Simulation summary

## Nb6Ni6Zn (R-3m, No. 166), (0001) slab
DFT-r2SCAN results
surface formation energy: 2.1 J/m²

## CaNi3 (R-3m, No. 166), (0001) slab, terminated by a half-occupied layer of Ni over Ca
DFT-r2SCAN results
surface formation energy: 1.2 J/m²

## Ni (Fm-3m, No. 225), (110) slab
DFT-r2SCAN results
surface formation energy: 2.5 J/m²
experimental value: Ni (Fm-3m): mean surface energy = 2.385 J/m² (high temperature, printed temperature unit doubtful)

## CeHf2N4 (Cmcm, No. 63), (023) slab
r2SCAN+rVV10 results
surface formation energy: 1.9 J/m²

## Mg5Ag2Sb4 (I-42m, No. 121), (111) slab
DFT-r2SCAN results
surface formation energy: 0.5 J/m²

## Hg3V2O6 (P-1), (1-10) surface
r2SCAN+rVV10 results
surface formation energy: 0.5 J/m²

## MgIn2GeN4 (I-42m, No. 121), (102) slab
DFT-r2SCAN results
surface formation energy: 1.7 J/m²

## Pr2Mn4Co13 (R3m, No. 160), (01-12) slab
DFT-r2SCAN results
surface formation energy: 1.8 J/m²

## Ca4Cu (C2/m, No. 12), (100) slab
DFT-r2SCAN results
surface formation energy: 0.5 J/m²

## long-period superstructure ε-Cu3Sn, (010) slab
DFT-r2SCAN results
surface formation energy: 0.9 J/m²

## InAlSb2 (Pmc21), (100) surface
r2SCAN+rVV10 results
surface formation energy: 0.6 J/m²

## IrNi5Zn4 (P4/mmm, No. 123), (110) slab, 3.7 Å film
DFT-PBEsol results
surface formation energy: 2.1 J/m²